Sr2CrRuO6 [Cmc21] was studied in PBE+U, where its calculated density equals 5.52 g/cc.

rhombohedral TlAlO₂ [No. 167] was studied in DFT (r2SCAN), where its effective hole mass mh* along the direction of largest mass equals 1.51 m_0, its vertical energy spacing from the valence band edge to the next band below equals 0.72 eV, its closest approach in energy of the next band to the lowest conduction band in the vicinity of the CBM equals 0.00 eV and its minimum energy spacing between the highest and second-highest valence bands near the band edge equals 0.59 eV.

Rb3AgBr4 [Pm-3m] was studied in DFT-LDA, where its electron effective mass equals 0.29 m_0.

Cs2HgSn [P-62m] was studied in DFT (r2SCAN), where its volume per atom equals 51 Å³/atom.